According to BEEF-vdW, Sr2SBr2 in R-3m has a cell volume V (hexagonal axes, 15 atoms) of 526.5 Å³.
According to MS0, Ir2PdCd3 in Cmmm has a conventional cell volume (Z = 2) of 196.1 Å³.
At the r2SCAN meta-GGA level, Ba2La(CO3)3F in P21/m shows a unit-cell volume of 436.8 Å³ and a number of atoms in the cell of 32.
At the r²SCAN+rVV10 level, La2BiSe in R-3m shows a unit cell volume (hexagonal axes) of 385.2 Å³ and a number of atoms in the cell of 12.
At the r2SCAN meta-GGA level, RbSn2As3O12 in R-3 shows a cell volume V (hexagonal axes, Z = 6) of 1592 Å³ and a volume per atom of 14.74 Å³.
According to SevenNet-0 (machine-learned potential), TiTa2Nb2Ru5 in P4/mmm has a volume of the conventional unit cell of 158.7 Å³ and a number of atoms in the cell of 10.
At the HSEsol level, Na2CuSbS4 in I-42m shows a unit cell volume of 382.3 Å³, a number of formula units Z of 2 and a volume per atom of 23.89 Å³.
At the HSEsol level, YIG (YIG) shows a cell volume (160 atoms) of 1842 Å³ and a volume per atom of 11.51 Å³.
According to r2SCAN meta-GGA, CuCdZnO3 in P-3m1 has a volume of the unit cell (12 atoms) of 127.7 Å³ and a volume per atom of 10.64 Å³.
At the MACE-MPA-0 (machine-learned potential) level, B5PBi2Sb2 in I-4m2 shows a cell volume (20 atoms) of 355.6 Å³ and a volume per atom of 17.78 Å³.
According to BEEF-vdW, Pb2MnO4 in P-421c has a cell volume V of 903.3 Å³ and a number of formula units Z of 8.
According to WC, AgSnCl3 in P1 has a volume of the conventional unit cell (5 atoms) of 151.0 Å³.
According to r2SCAN meta-GGA, CaRhSi2 in Cmcm has a conventional cell volume (Z = 4) of 290.4 Å³.
At the DFT-LDA level, strontium subnitride in R-3m shows a volume of the conventional unit cell (hexagonal axes) of 247.7 Å³ and a number of formula units Z of 3.
At the DFT (PBEsol) level, La4Zn2Al in R-3m shows a cell volume V (hexagonal axes, 21 atoms) of 575.1 Å³.
According to PET-OMat-S (machine-learned potential), ScPb2PO6 in P4/mmm has a volume of the unit cell of 124.0 Å³ and a number of atoms in the cell of 10.